crystal, symmetry, functional, formation enthalpy [eV/atom]
NbHfO3N, "P21, no. 4", HSE06, -2.68